Simulation summary

Compound; Space group; Case; Functional; Remark; Result
TlAgUSe3; Cmcm, no. 63; absolute temperature 300 K; r2SCAN+rVV10; -; "50% thermal conductivity accumulation frequency at 100 nm grain size 55 cm^-1; 90% thermal conductivity accumulation frequency at 100 nm grain size 121 cm^-1"
Tl2USnS4; P2/m, no. 10; -; HSE06; -; computed smallest direct band-gap energy Eg,dir 1.67 eV
orthorhombic InBr (110) on a β-ZrMo2O8 (001) substrate; -; -; r2SCAN+rVV10; -; "work per unit area to separate the interface into two free surfaces 0.443 J/m^2; shortest film–substrate distance 2.41 Å; interface dipole Δ 0.0743 eV"
Sc3Co4Ag; Im-3m; -; r2SCAN; -; "rigidity modulus 61 GPa; E 152 GPa"
PdPaBr6; C2/m, no. 12; -; HSE06; -; computed smallest direct band-gap energy Eg,dir 1.94 eV
ScCr2B2; I4/mmm; -; r2SCAN; -; "average net Bader charge per Sc atom 1.62 e; average net Bader charge per Cr atom 0.38 e; average net Bader charge per B atom -1.19 e"
a-Si0.186C0.558N0.256:H (14 at.% H, ρ = 2.307 g/cm³); -; -; r2SCAN+rVV10; a learned potential made the glass; "glass-limit thermal conductivity at 300 K from Cahill's formula 1.6 W/(m K); Cahill–Pohl κ_min in the high-temperature limit 2.4 W/(m K); vL 9.25 km s⁻¹; transverse sound velocity 5.31 km s⁻¹"
RaMn2F6; P-31m; -; r2SCAN+U; -; "magnitude of ms(Mn) with SOC 4.27 Bohr magnetons; net spin moment with SOC 10.00 μB per formula unit"
NbW2Mo; Immm; -; r2SCAN; -; "4d-projected electron count per Nb site in the occupied bands 4.2; occupied Nb 4d band center relative to the Fermi level -2.53 eV; 5d-projected electron count per W site in the occupied bands 4.9; occupied W 5d band center relative to the Fermi level -2.67 eV; 4d-projected electron count per Mo site in the occupied bands 5.2; occupied Mo 4d band center relative to the Fermi level -2.57 eV"
Ag2ZnAl; Imm2, no. 44; -; r2SCAN; -; "absorption cross section per unit volume of a small sphere in water from 400 to 700 nm 12 μm²/μm³; absorption cross section per unit volume of a small sphere in water from 700 to 1350 nm 4.4 μm²/μm³"
Hf6CuGa2; P-62m; -; r2SCAN; -; "rigidity modulus 71.9 GPa; E 182 GPa; Poisson ratio 0.26; crystallographic density Dx 12.1 g cm⁻³; hydrostatic bulk modulus 128 GPa; AU 0.15"
K5Ti3F14; P4/mnc, no. 128; -; r2SCAN+U; -; "electron density-of-states effective mass 21 m0; conduction band effective density of states Nc at 300 K 2.5e+21 cm^-3; energy distance to the next-lowest conduction band with the same spin orientation 0.00 eV; energy distance to the bottom of the conduction band of opposite spin 0.69 eV; effective hole mass for density of states calculations 15 m0; effective density of states for holes at T = 300 K 1.5e+21 cm^-3"
La3Ru4Ge4; I-43m, no. 217; -; r2SCAN; -; bulk modulus K 129 GPa
CaWON2; P1; -; r2SCAN; -; "maximum Pockels coefficient r_max 45.1 pm/V; maximum electro-optic figure of merit n³r 1224 pm/V; largest electro-optic n³r normalised to the permittivity along the field 22.5 pm/V"
Sc3RuGa2; P4/mmm, no. 123; -; r2SCAN; -; "absolute value of eQV_zz/h at the gallium nucleus 6.81 MHz; frequency of the uppermost Ga NQR line 3.40 MHz"
CsPb2F5; I4/mmm, no. 139; -; r2SCAN+rVV10; -; "mn* parallel to the (001) plane 0.34 m0; me* along c 0.98 m0"
KNaSb2Se4; P1, no. 1; -; HSE06; -; "computed smallest direct band-gap energy Eg,dir 1.71 eV; computed band gap in the presence of spin-orbit coupling 1.61 eV"
Ta4BC3; Cmcm, no. 63; -; r2SCAN; -; "crystallographic density Dx 14.31 g cm⁻³; energy relative to competing phases 9 meV atom⁻¹; energy of cohesion 8.34 eV/atom; DOS at the Fermi level 0.26 per eV per atom"
PtNi7; P-6m2, no. 187; -; EAM (force field); without LO-TO splitting; highest Γ-point phonon frequency 305 cm^-1
GaAl3N4; Pm, no. 6; C atom occupying a N lattice site, 1a position with (x, y, z) = (0.39, 0, 1.0); r2SCAN with HSE06 band edges; -; "charge-state transition level (-/0) referenced to the VBM 1.65 eV; charge-state transition level (-/0) under the CBM 3.28 eV"
PdSbSe3; P21/m, no. 11; -; r2SCAN+rVV10; -; "unscreened plasma frequency 2.78 eV; rms band velocity at the Fermi level 3.13 ×10⁵ m/s; ρλ 21.5 ×10⁻¹⁶ Ω m²; min. plasma freq. 2.42 eV; maximum plasma energy ħω_p 3.14 eV; best-axis ρλ 16.8 ×10⁻¹⁶ Ω m²"
YScZn2; P4/mmm, no. 123; -; r2SCAN; -; "electric field gradient (EFG) Vzz at zinc nuclei 0.57 ×10²¹ V/m²; zinc electric field gradient (EFG) asymmetry parameter 0.18; absolute value of eQV_zz/h at the zinc nucleus 1.69 MHz; frequency of the uppermost Zn NQR line 0.504 MHz"
Ca2Cu2Zn15; R-3m, no. 166; neutral missing Cu atom, Cu-rich chemical potentials; r2SCAN; -; "ΔEf without atomic relaxation 0.69 eV; ΔM_net 0.0 Bohr magnetons"
Sc6ZnP2; P-62m, no. 189; -; r2SCAN; -; "real part of the relative permittivity at 633 nm -2.0; dielectric loss factor ε″ at 633 nm wavelength 17"